Simulation summary

Calculations on Ir₃Ga₇ [Im-3m] with DFT-r2SCAN yield a unscreened plasma energy of free electrons of 3.42 eV, a lowest plasmon of 16.92 eV, a sunlight absorbed by an opaque piece of 46 %, a daylight through a 10 nm film of 50 % and a mean interband ε2 from 800 to 2500 nm of 39.